DFT results

Formula  Space group  Case  Theory  WF [eV]
Sc2TiAl6  I41/amd  (100) surface  r²SCAN  4.2
YScCu(101) slab  Pnma, orthorhombic  terminated by YCu over Y  r²SCAN  3.0
Ti2CN(001) slab  P4/mmm, tetragonal  terminated by TiC over TiN  r²SCAN  3.9
Pt4Ag  I4/m  (101) surface, 9.9 Å film  vdW-DF3-opt2  5.4